Simulation summary

According to r2SCAN, InTe in Fm-3m has a density of states within about 0.2 eV of the Fermi level of 0.485 states/eV per atom and a mean Fermi velocity of 9.345 10⁵ m/s.

At the r2SCAN level, Sn4Te4SeS in P2/m (remark: doubtful) shows a density of states within about 0.2 eV of the Fermi level of 0.458 states/eV per atom.

At the HSE03 level, the (100) surface of YRu2CP in Cmcm (7.5 Å film) shows a density of states within about 0.2 eV of the Fermi level of 0.567 states/eV per atom.

According to LDA, InBi in P4/mmm (at 2 GPa) has a density of states within about 0.2 eV of the Fermi level of 0.573 states/eV per atom.

At the LDA level, TaWMo4CuIr in Pmm2 (+3% biaxial strain in the (010) plane) (remark: doubtful: the average over energy may be far from the value at the Fermi level itself, and can even change the other way) shows a density of states within about 0.2 eV of the Fermi level of 1.139 states/eV per atom.

According to r2SCAN, Sr2IrO3 in Immm has a density of states within about 0.2 eV of the Fermi level of 0.255 states/eV per atom.

According to LDA, As2GaN3 in P3m1 (remark: doubtful: it relaxed to a cell whose proportions differ from the given one's by over 8%) has a density of states within about 0.2 eV of the Fermi level of 0.096 states/eV per atom.

At the PBEsol level, RhCu2Al2 in P3m1 shows a density of states within about 0.2 eV of the Fermi level of 0.421 states/eV per atom, a shear modulus (Hill average) of 50.48 GPa, a Young's modulus (Hill average) of 135.1 GPa, an elastic constant C11 of 214.0 GPa, an elastic constant C12 of 110.7 GPa and an elastic constant C13 of 81.44 GPa.

At the AM05 level, InGaBi2 in P3m1 shows a density of states within about 0.2 eV of the Fermi level of 0.089 states/eV per atom.

At the BEEF-vdW level, ScNiGa in P-62m (on the lattice of ScPdGa) shows a density of states within about 0.2 eV of the Fermi level of 0.784 states/eV per atom.

At the r2SCAN level, the Zr2CoGa3(10-10) surface in P63/mmc (4.5 Å film) shows a density of states within about 0.2 eV of the Fermi level of 0.706 states/eV per atom and a largest spin moment on one atom of 1.505 μB.

At the PBEsol level, KRuO3 in Pm-3m shows a density of states within about 0.2 eV of the Fermi level of 0.745 states/eV per atom, a shear modulus (Hill average) of 103.6 GPa, a Young's modulus (Hill average) of 262.4 GPa, an elastic constant C11 of 337.0 GPa, an elastic constant C12 of 112.9 GPa and an elastic constant C44 of 98.30 GPa.

According to optB86b-vdW, TaAgGa2 in P4/mmm has a density of states within about 0.2 eV of the Fermi level of 0.306 states/eV per atom.

At the vdW-DF3-opt2 level, InNiGe in F-43m shows a density of states within about 0.2 eV of the Fermi level of 0.347 states/eV per atom and a mean Fermi velocity of 9.019 10⁵ m/s.

According to HSE06, Rh3In in I4/mmm (on the lattice of Pd3In) has a density of states within about 0.2 eV of the Fermi level of 0.388 states/eV per atom and a mean Fermi velocity of 3.231 10⁵ m/s.

According to r2SCAN, Ta2IrAl5 in C2/m (+3.6% uniaxial strain along [010], other dimensions held) has a density of states within about 0.2 eV of the Fermi level of 0.511 states/eV per atom, an energy relative to the unstrained cell of 16.78 meV/atom and a uniaxial stress, positive in tension of 9.031 GPa.